| Formula | Space group | Case | experimental value | Theory | Remark | Result |
|---|---|---|---|---|---|---|
| Rh4In3Sn | I4/mmm | - | - | DFT-r2SCAN | - | reflectance (450 nm) 44 %; reflectance (550 nm) 47 %; reflectance (633 nm) 45 %; reflectance (650 nm) 46 % |
| Ho5Pt3 | P63/mcm | - | - | DFT-r2SCAN | - | nearest neighbours (Ho–Pt) 2.89 Å |
| SrSnTeSe | Pmm2 | - | - | r2SCAN+rVV10 | - | calculated least direct gap 0.72 eV; calculated band gap with spin-orbit coupling 0.40 eV |
| BN | P6_3/mmc | - | bulk modulus 36.5 GPa (hexagonal (graphite-like), 300 K) | DFT-r2SCAN | - | bulk modulus 128 GPa |
| IrNiNb2 | P4/mmm | - | - | DFT-r2SCAN | metallic, and in good metals electrons carry most of the heat | bulk over shear modulus 2.88; longitudinal sound speed 5.36 km/s; transverse sound speed 2.61 km/s; mean sound speed 2.94 km/s; Debye temperature 355 K; minimum lattice thermal conductivity 0.97 W/(m K) |
| VNbMgO6 | P4_2nm | - | - | DFT-r2SCAN | - | electron density of states mass 5.7 m_e; effective density of conduction states at 300 K 3.4e+20 per cm³; distance to the next conduction band 0.25 eV; hole mass 2.1 m_e; hole density of states mass 2.3 m_e; effective density of valence states at 300 K 8.5e+19 per cm³ |
| AlGaSe3 | Cmc2_1 | - | - | DFT-HSE06 | - | electronic permittivity 6.66; refractive index 2.58; birefringence 0.418; reflectance below the gap 0.195; electronic polarisability 17.8 Å³ per formula unit |
| sigma-phase AlTa2 | - | temp. 300 K | - | DFT-r2SCAN | - | frequency below which heat is carried (50%) 73 cm-1; frequency below which heat is carried (90%) 122 cm-1 |
| MoMn2P12 | C2/c | at 300 K | - | DFT-r2SCAN | - | frequency below which heat is carried (50%) 114 cm-1; frequency below which heat is carried (90%) 207 cm-1 |
| AuGeSiP3 | Cm | at 300 K | - | DFT-r2SCAN | - | frequency below which heat is carried (50%) 34 cm-1; frequency below which heat is carried (90%) 148 cm-1 |
| Al3GaO6 | R-3 | Al monovacancy, Wyckoff position 6c at (0, 0, 0.43) | - | DFT-HSE06 | - | transition level above valence band (-2/-3) 2.37 eV; transition level below conduction band (-2/-3) 4.51 eV |
| CsPbTbCl6 | P312 | - | - | r2SCAN+rVV10 shifted to the HSE06 gap | - | refractive index at long wavelengths 1.72; electronic permittivity 2.96; refractive index at 589 nm 1.76; birefringence at long wavelengths 0.034; birefringence at 589 nm 0.040; Abbe number 29 |